Computed values

compound  space group  system  expt.  method  result
F-43m ZnS(110) on F-43m SiC(110)  -  -  -  r²SCAN+rVV10  work of separation 1.63 J/m²; shortest distance across 1.87 Å; interface dipole -0.427 eV
Ce2Pd3Ge5  Ibam  -  -  r²SCAN  nearest neighbours (Pd–Ge) 2.45 Å; nearest neighbours (Ce–Ge) 3.09 Å
Al3As2Sb  #164  P3m1 order with 17% unlike pairs  -  GGA-PBEsol  computed band gap 0.00 eV
hexagonal MoS2(0001) deposited on TlAsS2(001)  -  -  -  r²SCAN+rVV10 with HSE06 band edges  valence offset (film less substrate) -0.23 eV; conduction offset (film less substrate) -0.94 eV
EuFeOSe  #129  -  -  r²SCAN  states at the Fermi level 0.90 per eV per atom
LaMg2N4Nb  #62  -  -  r²SCAN  computed least direct gap 2.68 eV
Ag3RbS2  #12  -  -  r²SCAN  rms displacement at 298 K (S, a) 0.133 Å; rms displacement at 298 K (S, b) 0.139 Å; rms displacement at 298 K (S, c) 0.147 Å
BaMg3N4Si  #8  -  BaMg3N4Si (P-1): band gap 4.0 eV (approximate)  r²SCANh  computed least direct gap 3.15 eV; density 4.17 g/cm³